Computed values

Within r2SCAN, Cs2 Ge1 Se4 (C2/m, #12) is found to have a total magnetic moment per formula unit of 0.00 μB.
Within HSEsol, Sb1 Te3 Tl3 (R3m, #160) is found to have a total magnetic moment per formula unit of 0.00 μB.
Within r2SCAN, costibite CoSbS (Pmn21) is found to have a total magnetic moment per formula unit of 0.00 μB.
Within r2SCAN, TiMoB8 (Pmmm) is found to have a total magnetic moment per formula unit of 0.00 μB.
Au1 Gd1 O1 S1 (P222<sub>1</sub>, #17) was studied in r2SCAN, where its total magnetic moment per formula unit equals 0.00 μB.
Ge6 Mo1 Ti2 (C222, #21) was studied in r2SCAN, where its total magnetic moment per formula unit equals 0.00 μB.
CrCo3 (R-3m) was studied in r2SCAN (remark: another spin order may be lower), where its total magnetic moment per formula unit equals 5.10 μB.
Within r2SCAN, BaCO3 (R3m) is found to have a total magnetic moment per formula unit of 0.00 μB.